DFT results

compound, space group, case, method, "percentage of magnetic-ion-derived states at the poorer edge of the DMFT gap E_g, reported as 0 if E_g is zero or set by a wide band [%]"
V3Ga2N, "P4132, cubic", "double counting: fixed, bands: pbesol, kelvin: 600", PBEsol+DMFT at 600 K with a fixed double counting, 0.00
V2B2O5, "Pna21, orthorhombic", -, r²SCAN+DMFT at 600 K, 91